DFT results

According to PBEsol+DMFT, tetragonal ordered HfIrCoIn0.5Ga0.5 (space group P-4m2) has a linear specific heat coefficient γ of 12.248 mJ/(mol K²).